Calculated properties

Task: estimate the r2SCAN meta-GGA result for Y6Sn2ON (Fm-3m).
Answer: mean ε2 over 800–2500 nm (interband only, no Drude term) 20

Q: What does BEEF-vdW give for Ni<sub>5</sub>Ba<sub>6</sub>O<sub>15</sub> (R32, No. 155)?
A: The volume is 14.5 A^3/atom.

Task: estimate the r2SCAN+rVV10 result for Sn<sub>3</sub>ZrNa<sub>2</sub>Se<sub>6</sub> (C2/m, No. 12).
Answer: electric field gradient (EFG) V<sub>zz</sub> at sodium nuclei -0.22 ×10²¹ V/m², EFG asymmetry parameter η at the Na site 0.52, Na NQCC (absolute value) 0.555 MHz, highest nuclear quadrupole resonance frequency of sodium 0.290 MHz, electric field gradient (EFG) V<sub>zz</sub> at zirconium nuclei 5.13 ×10²¹ V/m² and EFG asymmetry parameter η at the Zr site 0.15

Task: estimate the r2SCAN meta-GGA result for Y2Au2Sn (P4/mbm).
Answer: E<sub>form</sub> -0.92 eV per atom

Task: estimate the r2SCAN+rVV10 and r2SCAN result for Pb2Ti3O8 (C2/m).
Answer: effective longitudinal optical phonon frequency 68 meV

Q: What does r2SCAN+rVV10 with HSE06 band edges give for a Ba<sub>2</sub>ZnO<sub>3</sub>(001) [C2/c]/SrTiO<sub>3</sub>(110) [Pm-3m] heterostructure, coincidence cell 2?
A: The valence band offset E<sub>v</sub>(Ba<sub>2</sub>ZnO<sub>3</sub>) − E<sub>v</sub>(SrTiO<sub>3</sub>) is 0.437 eV and the conduction band offset E<sub>c</sub>(Ba<sub>2</sub>ZnO<sub>3</sub>) − E<sub>c</sub>(SrTiO<sub>3</sub>) is 1.57 eV.

Task: estimate the r2SCAN meta-GGA result for Ba<sub>6</sub>As<sub>3</sub>N (R-3, No. 148).
Answer: electronic band gap at the r2SCAN level without SOC 0.91 eV

Q: What does r2SCAN meta-GGA give for NiRh<sub>4</sub>Ru (Amm2, No. 38)?
A: The total magnetic moment per atom is 0.24 μB/atom.

Task: estimate the r2SCAN meta-GGA result for Ga<sub>4</sub>CuRhY<sub>2</sub> (Amm2, No. 38).
Answer: ω<sub>p</sub> 3.78 eV, RMS Fermi velocity 5.06 ×10⁵ m/s, product of resistivity and mean free path 18.5 ×10⁻¹⁶ Ω m², lowest Drude plasma frequency 2.97 eV, highest plasma frequency ω<sub>p</sub> in any direction 4.72 eV and ρλ product along the best axis 12.2 ×10⁻¹⁶ Ω m²

Q: What does r2SCAN+U shifted to the HSE06 gap give for ZnV<sub>4</sub>P<sub>6</sub>O<sub>24</sub> (P-1, No. 2)?
A: The long-wavelength refractive index is 1.95, the ε<sub>∞</sub> is 3.82, the refractive index at 589 nm is 2.05, the long-wavelength refractive-index anisotropy is 0.158, the Δn at 589 nm is 0.207 and the Abbe coefficient is 10.

Q: What does TASK give for W<sub>2</sub>Nb<sub>2</sub>S<sub>5</sub>Se<sub>3</sub> (P3m1, No. 156) (3 GPa)?
A: The electronic density of states near the Fermi level (within about 0.4 eV) is 0.402 states/eV per atom.

Task: estimate the GFN1-xTB (tight binding) result for Mo<sub>3</sub>NbSe<sub>7</sub>Te (P3m1, No. 156) (+1% (0001) biaxial strain).
Answer: computed E<sub>gap</sub> 0.00 eV

Q: What does r2SCAN meta-GGA give for RbVO<sub>6</sub>HP (Pbca, No. 61)?
A: The computed min. direct gap is 2.59 eV.

Q: What does r2SCAN meta-GGA give for GaRhMg<sub>3</sub> (Pmmn, No. 59)?
A: The first-neighbor distance r(Rh–Ga) is 2.47 Å and the first-neighbor distance r(Mg–Rh) is 2.60 Å.

Q: What does r2SCAN meta-GGA give for Ga<sub>8</sub>Zn<sub>5</sub>Mg (I-4, No. 82)?
A: The second-order elastic constant C<sub>11</sub> is 101 GPa, the second-order elastic constant C<sub>12</sub> is 39.1 GPa, the second-order elastic constant C<sub>13</sub> is 41.7 GPa, the second-order elastic constant C<sub>33</sub> is 106 GPa and the second-order elastic constant C<sub>66</sub> is 22.7 GPa.

Task: estimate the r2SCAN+U result for SrCoP2O7 (P21/c) (at 300 K).
Answer: frequency at 50% cumulative lattice thermal conductivity for 100 nm grains 62 cm⁻¹ and frequency at 90% cumulative lattice thermal conductivity for 100 nm grains 161 cm⁻¹

Q: What does r2SCAN meta-GGA give for Pt<sub>5</sub>Rh<sub>4</sub>Ni (Pmmm, No. 47)?
A: The volume is 14.3 A^3/atom.

Q: What does GGA-PBEsol give for GdCuSi (P63/mmc)?
A: The volume is 18.4 A^3/atom.

Task: estimate the HSE06 + SOC result for holes in the valence band of ZnCu<sub>2</sub>SiTe<sub>2</sub>Se<sub>2</sub> (Fmm2, No. 42).
Answer: Seebeck coefficient α for a doping density of 1e+18/cm³ at room temperature 399 μV K⁻¹, Seebeck coefficient α for a doping density of 1e+19/cm³ at room temperature 218 μV K⁻¹, Seebeck coefficient α for a doping density of 1e+20/cm³ at room temperature 99 μV K⁻¹ and Seebeck coefficient α for a doping density of 1e+21/cm³ at room temperature 58 μV K⁻¹

Task: estimate the r2SCAN meta-GGA result for Cs<sub>3</sub>B<sub>6</sub>H<sub>12</sub>Se<sub>4</sub>Br (P6<sub>3</sub>mc, No. 186) (temperature: 300 K).
Answer: median phonon group velocity (heat-carrying modes) 1.3 km/s

Task: estimate the r2SCAN meta-GGA result for NiSbTe (Pmn2<sub>1</sub>, No. 31).
Answer: electric field gradient (EFG) V<sub>zz</sub> at nickel nuclei 2.06 ×10²¹ V/m², EFG asymmetry parameter η at the Ni site 0.06, Ni NQCC (absolute value) 8.06 MHz, highest nuclear quadrupole resonance frequency of nickel 4.03 MHz, electric field gradient (EFG) V<sub>zz</sub> at antimony nuclei 24.6 ×10²¹ V/m² and EFG asymmetry parameter η at the Sb site 0.03

Q: What does r2SCAN+rVV10 give for Ba3Y3ScTe8 (R-3m)?
A: The E<sub>form</sub> is -1.77 eV per atom.

Task: estimate the HSE06 hybrid DFT result for CdHgZn2Te4 (Pm).
Answer: unit-cell parameter a 7.395 Å, unit-cell edge length b 4.479 Å, cell length c 7.753 Å, ρ<sub>calc</sub> 6.171 g/cm^3, avg. NN distance r<sub>NN</sub> 2.711 Å and conventional unit cell angle β 90.00 deg

Task: estimate the r2SCAN+rVV10 result for Ag3SnSe3 (R-3).
Answer: electronic density of states near the Fermi level (within about 0.4 eV) 0.290 states/eV per atom